Computed values

We ran r²SCAN on TiCo2Ni (P4/mmm) (remark: doubtful) and found that its magnetic moment is 1.80 μB per formula unit.

When monoclinic Na2MgZrP2O12S (Cc) is calculated with r²SCAN+rVV10, the magnetic moment is 0.00 μB/formula unit.

When Zr4Ga3Ge (Pmma) is calculated with r²SCAN, the magnetic moment is 0.00 μB/formula unit.

When rhombohedral YOCl (R-3m) is calculated with optB86b-vdW, the total magnetic moment per formula unit is 0.00 μB.

When rhombohedral RuLa2I2 (R3m) is calculated with optB86b-vdW, the total magnetic moment per formula unit is 0.00 μB.

When MnFe3 (C2/m) is calculated with GGA-PBE (remark: doubtful; another spin order may be lower), the magnetic moment is 3.09 μB/formula unit.

When LiMgPdSn-type CoFeVSi is calculated with r²SCAN, the net magnetic moment per formula unit is 1.98 μB.

When hexagonal FeHfSb (P6_3mc) is calculated with TM (remark: another spin order may be lower), the total spin moment is 1.0 μB per formula unit.

When orthorhombic Fe2CsF7 (Pmc2_1) is calculated with r²SCAN+U, the magnetic moment per formula unit is 0.00 μB.

We ran r²SCAN on monoclinic AmCaSr2O6 (P2_1/c) and found that its net magnetic moment is 3.0 μB per formula unit.

When Ba2Co2OSe2F2 (I4/mmm) is calculated with HSE (remark: another spin order may be lower), the net moment per formula unit is 6.00 μB.

When triclinic Mn3NiZnO8 (P1) is calculated with GGA-PBE, the magnetic moment is 7.00 μB/formula unit.

We ran r²SCAN on orthorhombic AlZnPS (Pca2_1) and found that its total spin moment is 0.00 μB/formula unit.

When monoclinic PtVTiS6 (Cm) is calculated with LDA (remark: another spin order may be lower), the magnetic moment per formula unit is 1.00 μB.

When monoclinic NbCu3O4 (C2/c) is calculated with r²SCAN, the net magnetic moment is 0.00 μB per formula unit.

When hexagonal SiP2O7 (P6_3/m) is calculated with HSE, the net moment is 0.00 μB/formula unit.

When cubic GaIr3 (Fm-3m) is calculated with vdW-DF-cx, the total magnetic moment is 0.03 μB/formula unit.

When C14 Laves phase NbFe2 (P63/mmc) is calculated with GGA-PBEsol, the magnetic moment is 0.40 μB per formula unit.

When MgV2F10 (C2/m) is calculated with r²SCAN, the total magnetic moment is 0.00 μB per formula unit.

When hexagonal Gd3O (P6_322) is calculated with HSE (remark: another spin order may be lower), the magnetic moment per formula unit is 23.99 μB.

We ran r²SCAN on Ag4CuF7 (C2/m) and found that its total magnetic moment per formula unit is 2.00 μB.

When tetragonal Sn2CuDy (P4/nmm) is calculated with r²SCAN (remark: 4f moments left out), the total spin moment per formula unit is 0.00 μB.

We ran r²SCAN on orthorhombic Mn4Cr3V (Pmmm) and found that its magnetic moment is 2.68 μB per formula unit.

When Ca3Ni2O5 (Cm) is calculated with r²SCAN (remark: another spin order may be lower), the total spin moment is 2.85 μB/formula unit.

We ran AM05 on monoclinic Co3Ir3W2 (Pm) and found that its total magnetic moment is 0.40 μB/formula unit.

When cubic TaFeBa2O6 (Fm-3m) is calculated with TPSS (remark: other calculations of this phase find no net moment), the magnetic moment is 1.70 μB/formula unit.

When rhombohedral CoNaCs2F6 (R-3m) is calculated with r²SCAN+U (remark: the magnetic order is undecided), the net moment per formula unit is 0.00 μB.

We ran r²SCAN+U on orthorhombic NiMgGeO4 (Imma) and found that its magnetic moment per formula unit is 0.00 μB.

When Sr3P4 (Fdd2) is calculated with r²SCAN+rVV10, the magnetic moment per formula unit is 0.00 μB.

When orthorhombic Ag2Na2SiS4 (Fddd) is calculated with r²SCAN+rVV10, the total magnetic moment is 0.00 μB per formula unit.

When rhombohedral Nb4PN2Cl2 (R3m) is calculated with GGA-PBE, the magnetic moment is 0.00 μB per formula unit.

When MgCoPt2 (P4/mmm) is calculated with GGA-PBEsol, the magnetic moment per formula unit is 0.00 μB.